LiCaCoH<sub>6</sub> (space group F-43m, cubic), +2% equibiaxial strain in (110), other strain components zero by HSE06+BSE → RI at 589 nm (incl. excitons) 2.029
RbYO<sub>2</sub> (space group P6<sub>3</sub>/mmc, hexagonal), under 10 GPa by HSE06+BSE → RI at 589 nm (incl. excitons) 2.027